Calculated properties

Q: What does r²SCAN give for Ti₂CaSrN₄ (space group P4mm, no. 99)?
A: The hole Frohlich coupling is 1.27, the hole polaron binding is 80 meV, the hole polaron mass is 0.76 m_e and the mean longitudinal polar phonon is 62 meV.

Q: What does r²SCAN+rVV10 and r²SCAN give for aluminium monoselenide (space group P6₃mc, no. 186)?
A: The hole Frohlich coupling is 0.673, the hole polaron binding is 29 meV, the hole polaron mass is 0.62 m_e and the mean longitudinal polar phonon is 42 meV.

Q: What does r²SCAN give for CaC2O4 (space group Pmna)?
A: The hole Frohlich coupling is 12.0 and the mean longitudinal polar phonon is 52 meV.

Task: estimate the r²SCAN result for Rb2CaH4 (space group I4/mmm).
Answer: hole Frohlich coupling 5.24, hole polaron binding 470 meV and mean longitudinal polar phonon 83 meV